First-principles data

strontium manganese copper germanide (Sr2MnCu3Ge4) (space group P-4m2) by DFT-r2SCAN => electric field gradient Vzz at Sr 1.96 ×10²¹ V/m², EFG asymmetry (Sr) 0.32, absolute value of eQV_zz/h at the strontium nucleus 14.4 MHz, highest pure quadrupole resonance frequency of strontium 2.38 MHz, electric field gradient Vzz at Mn 0.81 ×10²¹ V/m², EFG asymmetry (Mn) 0.00
intermetallic CaIrIn5 (space group P4/mmm) by DFT-r2SCAN => electric field gradient Vzz at Ca 0.35 ×10²¹ V/m², EFG asymmetry (Ca) 0.00, absolute value of eQV_zz/h at the calcium nucleus 0.342 MHz, highest pure quadrupole resonance frequency of calcium 0.073 MHz